DFT results

r²SCAN+U run on RbFeRu2O8 (C2/m) finished: energy above the ground-state hull = 91 meV/atom, calculated density = 4.01 g/cm^3
r²SCAN+rVV10 run on LiMgBrCl2 (P21/m) finished: energy above the ground-state hull = 20 meV/atom, cohesion energy = 3.52 eV atom⁻¹, calculated density = 2.77 g/cm^3